Simulation summary

r²SCAN+D3(BJ) gives CuLaOSe (space group P4/nmm) a volume of the conventional unit cell (Z = 2) of 142.1 Å³ and a volume per atom of 17.77 Å³. DFT-r2SCAN gives ZnCo (space group C2221) a volume of the unit cell (Z = 20) of 489.6 Å³.